## monoclinic RbCu₂PaS₄ (space group C2/m)
hybrid DFT (HSE06) results
volume of the unit cell: 393.9 Å³
number of formula units Z: 2
volume per atom: 24.62 Å³

## Y7InN7 (space group P4/mmm)
DFT (PBEsol) results
cell volume (15 atoms): 225.6 Å³

## hexagonal AgAuAl₂O₄ (space group P6̄m2)
DFT (r2SCAN) results
unit cell volume (8 atoms): 88.56 Å³

## monoclinic RbSeO₂F (space group P2₁/m)
r2SCAN+rVV10 results
conventional cell volume: 193.9 Å³
number of atoms in the cell: 10

## tetragonal Ru₂GaAl (space group P4/mmm)
MACE-MPA-0 (machine-learned potential) results
conventional cell volume: 55.26 Å³
number of formula units Z: 1

## monoclinic Ni₃Sn₄ (space group C2/m)
hybrid DFT (HSE06) results
volume of the unit cell: 245.8 Å³
number of atoms in the cell: 14

## trigonal Ca₂ZnF₆ (space group P3̄m1)
DFT (PBEsol) results
conventional cell volume (9 atoms): 104.5 Å³
volume per atom: 11.61 Å³

## monoclinic Lu(OH)Cl₂ (space group C2/m)
r2SCAN+D4 results
volume of the conventional unit cell: 386.4 Å³
number of atoms in the cell: 20
volume per atom: 19.32 Å³

## tetragonal LiMn₂P₂ (space group P4̄m2)
DFT (r2SCAN) results
conventional cell volume: 89.60 Å³
number of atoms in the cell: 5

## trigonal cadmium(II) selenide (CdSe) (space group P3₁21)
hybrid DFT (HSE06) results
remark: doubtful
unit cell volume (6 atoms): 154.1 Å³

## hexagonal manganese monotelluride (MnTe) (space group P6₃/mmc)
DFT (PBE) results
remark: not the ground state
unit cell volume: 91.75 Å³
number of formula units Z: 2
volume per atom: 22.94 Å³

## orthorhombic MgHg₂Zn₂Se₅ (space group Imm2)
DFT-LDA results
volume of the unit cell: 500.9 Å³
number of formula units Z: 2
volume per atom: 25.04 Å³

## tetragonal Cs₃Co₃FeO₈ (space group P4̄)
r2SCAN+U results
unit cell volume: 285.3 Å³
number of formula units Z: 1

## Mo2Ru4CuAl (space group R-3m)
r2SCAN+SOC results
unit-cell volume (hexagonal axes): 332.6 Å³
number of formula units Z: 3

## monoclinic MnFeB₂ (space group P2₁/m)
DFT (r2SCAN) results
cell volume V: 66.00 Å³
number of formula units Z: 2
volume per atom: 8.250 Å³

## hexagonal ScNi₅ (space group P6/mmm)
RPBE results
cell volume V (6 atoms): 79.73 Å³
volume per atom: 13.29 Å³